Simulation summary

| Compound | Space group | Case | Theory | Average lattice thermal conductivity at 300 K for a grain size of 20 nm (BTE, machine-learning potential) [W/m·K] |
|---|---|---|---|---|
| AgGaS₂ | I4̄2d, No. 122 | temperature: 300, grain: 20 | Boltzmann equation in PET-MAD, on a structure that the potential relaxed and DFT didn't | 0.574 |